Computed values

- MgScTiCSn (Pmmm): HSE03 cell volume (Z = 1) 83.64 Å³, volume per atom 16.73 Å³
- RePtS2Te2 (Imm2): PET-OMat-S (machine-learned potential) unit cell volume 585.3 Å³, number of formula units Z 4